Simulation summary

| crystal | space group | method | result |
|---|---|---|---|
| CaCuO2 | P4/mmm | HSE06 | conventional cell volume 47.04 Å³; number of formula units Z 1; volume per atom 11.76 Å³ |
| Pt1 S6 Sn1 Ta1 | P3m1, trigonal | r2SCAN+rVV10 | conventional cell volume (9 atoms) 185.3 Å³; volume per atom 20.59 Å³ |